{"compound": "Pt₂Sn₃", "space_group": "P6₃/mmc", "method": "PET-OMAD-S (machine-learned potential)", "volume of the unit cell (10 atoms) [Å³]": 213.0}
{"compound": "BaH₂GeO₄", "space_group": "I4̄2d", "method": "r2SCAN", "unit cell volume (Z = 4) [Å³]": 406.2}
{"compound": "HfZrW2Cr2", "space_group": "Imm2", "method": "SevenNet-0 (machine-learned potential)", "cell volume V [Å³]": 203.0, "number of formula units Z": 2}
{"compound": "IrAgCuGa", "space_group": "F-43m", "method": "MS0", "volume of the unit cell [Å³]": 220.5, "number of atoms in the cell": 16}